Computed values

compound	space group	method	remark	top zone-centre optical mode [1/cm]
Ga2AlAsSb2	I-4m2	hybrid DFT (HSE06)	without LO-TO splitting	268
C1 Hf2 P1	P6<sub>3</sub>/mmc	DFT (r2SCAN)	without LO-TO splitting	526